Calculated properties

According to HSE06 hybrid DFT, Cs2BaP4O12 [I-4] has a computed least direct gap of 7.45 eV and a computed band gap with spin-orbit coupling of 7.40 eV.
According to an estimate of Ce³⁺'s light (r2SCAN+U ΔSCF and a learned potential's force constants), α-SrGeO3 has an estimated Stokes shift of Ce³⁺ of 0.41 eV and an estimated width of each of Ce³⁺'s two emission bands at 300 K of 253 meV.
According to PBEsol+DMFT, Co4Ag3 [R-3m] (-1.5% uniaxial strain along [11-20]) has a largest lasting moment of a d shell in the paramagnet of 1.161 μB, a largest instantaneous moment of a d shell of 1.740 μB and a mass enhancement of the quasiparticles of 3.251.
According to HSE06 hybrid DFT, Cd7ZnTe8(100) surface [F-43m] (terminated by a half layer of Cd, with 4 Te beneath, from the bulk band edges) has a surface electron affinity of 3.9 eV.